Simulation summary

According to r²SCAN+rVV10, C₁₅H₁₈O₃S₂ in #9 has a ⟨q_Bader⟩(C) of -0.01 e, a ⟨q_Bader⟩(H) of 0.06 e, a ⟨q_Bader⟩(O) of -1.31 e and a ⟨q_Bader⟩(S) of 1.46 e.
At the r²SCAN+rVV10 level, Y₂Se₃ in #11 shows an Y 4d PDOS per atom integrated over occupied states of 1.7, a Se 4p PDOS per atom integrated over occupied states of 4.7 and a Se 4p-band center vs. VBM (occupied states) of -1.75 eV.
At the r²SCAN level, NiSc2O in R3m shows a calculated bandgap energy of 0.00 eV.
At the r²SCAN with spin–orbit coupling level, electrons in the conduction band of ordered Mg₀.₇₅Zn₀.₂₅O in #8 shows a maximum PF/τ at 300 K of 2.4 ×10¹⁰ W/(m K² s), a maximum PF/τ at 600 K of 6.6 ×10¹⁰ W/(m K² s) and a maximum PF/τ at 900 K of 12 ×10¹⁰ W/(m K² s).
At the r²SCAN+rVV10 with HSE06 band edges level, Sn on Sb's site in GeSb2Te4 in R3m (site 3a at 0 0 0.57, in the growth that favours it most) shows an E_form at the VBM (q = 0) of -0.09 eV and an E_form at the VBM (q = -1) of -0.09 eV.
At the r²SCAN level, Zn₃IrBa in #129 shows an average atomic basin volume of barium from Bader analysis of 27.8 Å^3, an average atomic basin volume of iridium from Bader analysis of 26.7 Å^3 and an average atomic basin volume of zinc from Bader analysis of 20.3 Å^3.
According to r²SCAN, ZnGeTeO₆ in #149 has a calculated bandgap energy of 2.71 eV.
At the r²SCAN level, La2PdPt in R-3m shows a colour parameter L* of 80, a CIELAB red-green coordinate a* of 17, a CIELAB b* of 20 and a chroma C* of 27.
According to r²SCAN+rVV10, C20H26FNO2 in P1 has a principal EFG component Vzz at the N site of -8.79 ×10²¹ V/m², an EFG asymmetry (N) of 0.17, a size of the N NMR quadrupolar coupling CQ of 4.35 MHz, a highest nuclear quadrupole resonance frequency of nitrogen of 3.44 MHz, a principal EFG component Vzz at the F site of 30.4 ×10²¹ V/m² and an EFG asymmetry (F) of 0.03.
At the PET-OMat-S (machine-learned potential) level, Ta3Ge5As in C2 shows a compression modulus of 149 GPa.
According to r²SCAN, Sr2Cu3AuSb4 in P-4m2 has a spectral position of the reflectivity minimum of 680 nm and a reflectance R(λ_dip) of 35 %.
According to r²SCAN+rVV10, 3R-TaSe2 in R3m has a distance between the nearest tantalum and selenium atoms of 2.60 Å.
At the r²SCAN+rVV10 with HSE06 band edges level, the R3̄m Ba₃Nb₂O₈(0001)/C2/m NiPS₃(001) interface shows a ΔEv (Ba₃Nb₂O₈ relative to NiPS₃) of 1.07 eV and a ΔEc (Ba₃Nb₂O₈ relative to NiPS₃) of 4.27 eV.
At the r²SCAN level, Er2Ni21B6 in Fm-3m (remark: metallic, and in good metals electrons carry most of the heat) shows a B/G ratio of 2.58, a longitudinal elastic wave velocity (vl) of 6.03 km/s, a shear sound velocity of 3.05 km/s, an average sound velocity of 3.42 km/s, a Debye temperature (ΘD) of 470 K and a minimum lattice thermal conductivity of 1.4 W/m·K.
At the r²SCAN+U level, MnBaLiO₃ in #63 shows a root mean square displacement (RMSD) of Mn along the crystallographic a axis at 298 K of 0.067 Å, an rms displacement u_rms of Mn along [010] at T = 298 K of 0.074 Å, a r.m.s. amplitude of thermal vibration of Mn along the c-axis at T = 298 K of 0.070 Å, a root mean square displacement (RMSD) of O along the crystallographic a axis at 298 K of 0.085 Å, an rms displacement u_rms of O along [010] at T = 298 K of 0.126 Å and a r.m.s. amplitude of thermal vibration of O along the c-axis at T = 298 K of 0.091 Å.
At the r²SCAN+rVV10 level, Zr10In3Bi3 in P-62m shows a V/N of 23.1 Å^3/atom.
At the TASK level, TaKO₃ in #148 shows a calculated bandgap energy of 5.60 eV. Experimentally, TaKO3 (perovskite, Pm-3m) has a band gap of 3.5 eV.
At the r²SCAN+U level, MoTiCrO₆ in #102 (at T = 300 K) shows a lattice thermal conductivity κL of an individual 100 nm crystallite along the a axis of 4.7 W/m·K, a κL along b in a single 100 nm grain of 4.7 W/m·K and a phonon thermal conductivity in the c direction inside one 100 nm grain of 4.3 W/m·K.
According to r²SCAN, La3Ag2In7 in R-3m has an orbital-resolved DOS at EF for La 5d (eV⁻¹ per La atom) of 0.89, an orbital-resolved DOS at EF for La 4f (eV⁻¹ per La atom) of 0.071, an orbital-resolved DOS at EF for Ag 4d (eV⁻¹ per Ag atom) of 0.032, an orbital-resolved DOS at EF for In 5s (eV⁻¹ per In atom) of 0.029 and an orbital-resolved DOS at EF for In 5p (eV⁻¹ per In atom) of 0.21.
At the r²SCAN with HSE06 band edges level, Sc at the Mg position in AlMgLa₃S₇ in #173 shows an unpaired-electron count n_unp at a net charge of +1 of 0.00, an unpaired-electron count n_unp at a net charge of 0 of 1 and an unpaired-electron count n_unp at a net charge of -1 of 2.
At the r²SCAN+rVV10 level, amorphous Ge24As21Ga16Se39 (remark: a learned potential made the glass) shows a density ρ of 4.816 g cm⁻³, a Young's modulus E of 36.305 GPa, an average coordination number of 3.187, an average bond length of 2.469 Å and a per-atom formation energy of -0.220 eV per atom.
According to r²SCAN+rVV10, Fm-3m Al(110) on Cmce LaOS(111) has a shortest nearest-neighbor distance across the interface of 1.81 Å and an interface dipole potential step ΔV of 1.98 eV.
According to r²SCAN+rVV10, Rb2BeSiTe4 in Fddd has an energy above hull (E_hull) of 46 meV atom⁻¹, an energy of cohesion of 3.22 eV per atom, a density ρ of 4.14 g cm⁻³ and a formation energy per atom including spin-orbit coupling of -0.663 eV per atom.
According to r²SCAN+rVV10, Na₂Sb₅O₃S₂C₂N₂F₉ in #2 has an average atomic basin volume of sodium from Bader analysis of 8.5 Å^3, an average atomic basin volume of antimony from Bader analysis of 19.0 Å^3, an average atomic basin volume of carbon from Bader analysis of 10.7 Å^3, an average atomic basin volume of oxygen from Bader analysis of 13.2 Å^3, an average atomic basin volume of nitrogen from Bader analysis of 17.9 Å^3 and an average atomic basin volume of sulfur from Bader analysis of 27.5 Å^3.